Zr3NiO(001) slab (space group Cmcm), terminated by half a plane of O, with Zr beneath by r2SCAN => outer atoms move out from slab middle (O) -0.25 Å
Zr2PdPt9 (space group P4/mmm) by r2SCAN => nearest neighbours (Zr–Pt) 2.77 Å, nearest neighbours (Pd–Pt) 2.82 Å, nearest neighbours (Pt–Pt) 2.82 Å
Ba3YZr2O9 (space group P-3m1) by r2SCAN => electrons per atom (filled shells, Ba 5p) 5.9, band centre from the Fermi level (filled shells, Ba 5p) -10.78 eV, electrons per atom (filled shells, Y 4d) 1.3, band centre from the Fermi level (filled shells, Y 4d) -2.07 eV, electrons per atom (filled shells, Zr 4d) 1.8, band centre from the Fermi level (filled shells, Zr 4d) -2.53 eV
SrCaMnSe3 (space group Pnma) by r2SCAN+rVV10 => energy above hull 69 meV/atom, cohesive energy 4.44 eV/atom, density 4.54 g/cm³
Mn2NiAl3 (space group P4/mmm) by r2SCAN => reflectance at 589 nm 48.96 %, refractive index at 589 nm 2.655, extinction coefficient at 589 nm 2.729, refractive index at 193 nm 1.849, extinction coefficient at 193 nm 2.443
ordered SnSe0.25S0.75 (space group Pm) by r2SCAN+rVV10 => energy above hull 4 meV/atom, cohesive energy 3.73 eV/atom, density 5.34 g/cm³, formation energy with spin-orbit coupling -0.497 eV/atom
ordered Ga0.75Al0.25P0.375As0.625 (space group Pm), As_{Al}^{×} defect (site 1 of 2), pure-element reservoirs, 32-atom supercell by HSE06 (remark: doubtful: it includes the strain energy of another functional's geometry) => defect formation energy 3.03 eV
PtAlRhO6 (space group P-31c) by r2SCAN => states at the Fermi level per eV per atom of its element (Pt 5d) 0.27, states at the Fermi level per eV per atom of its element (Al 3p) 0.008, states at the Fermi level per eV per atom of its element (Rh 4d) 0.39, states at the Fermi level per eV per atom of its element (O 2p) 0.20
LaRhAgGa2 (space group P4/nmm) by r2SCAN => mean Bader charge (La) 1.61 e, mean Bader charge (Rh) -0.86 e, mean Bader charge (Ag) -0.83 e, mean Bader charge (Ga) 0.04 e
Ba2CaPd2 (space group Immm) by r2SCAN => calculated band gap 0.00 eV
YPd5Ga2 (space group I4/mmm) by r2SCAN => mean Bader basin volume (Y) 13.6 Å³, mean Bader basin volume (Pd) 18.1 Å³, mean Bader basin volume (Ga) 11.4 Å³
CaCoOS (space group P63mc) by HSE06 => calculated band gap 3.33 eV
BeZnPb2As4 (space group I-42m) by PET-OMAD-S (machine-learned potential) => shear modulus (Hill average) 24.86 GPa, Young's modulus (Hill average) 64.93 GPa, elastic constant C11 80.31 GPa, elastic constant C12 43.26 GPa, elastic constant C13 46.08 GPa, elastic constant C33 71.61 GPa
IrPd2Ga8 (space group C2/m) by r2SCAN => field gradient Vzz (Pd) -1.07 ×10²¹ V/m², quadrupole coupling size (Pd) 17.1 MHz, highest NQR line (Pd) 5.13 MHz
Sc3Au4Ge2Si2 (space group Immm) by r2SCAN => volume 17.9 Å³/atom
Sc3As2Bi (space group P-3m1) by PBEsol => lowest optical phonon at the zone centre (negative if imaginary) 87.47 cm⁻¹